Simulation summary

Q: What does r2SCAN+rVV10 give for amorphous SiBPOx (Si:B:P = 47:34:19) (remark: a learned potential made the glass)?
A: The material density is 2.16 g/cc.

Q: What does DFT (PBEsol) give for MgCu4Sn-type YMgNi₄?
A: The D_calc is 7.02 g/cc and the total DOS at the Fermi energy is 0.78 per eV per atom.

Q: What does DFT (r2SCAN) give for ZrMnAu₂ (Fm3̄m)?
A: The D_calc is 12.21 g/cc, the formation energy ΔEcp relative to the most competing phases is 65 meV atom⁻¹, the atomization energy per atom is 4.41 eV per atom and the total DOS at the Fermi energy is 0.65 per eV per atom.

Q: What does r2SCAN+rVV10 give for amorphous Ge–Se–S (28 at.% Ge, 39 at.% Se and 33 at.% S) (remark: a learned potential made the glass)?
A: The material density is 3.43 g/cc.